1. BiSb3Se2Te4 [Pm]: PBE+D3(BJ) unit cell volume 302.1 Å³, number of formula units Z 1
2. Ga1 In1 Te3 [No. 9]: DFT (r2SCAN) cell volume (Z = 4) 693.4 Å³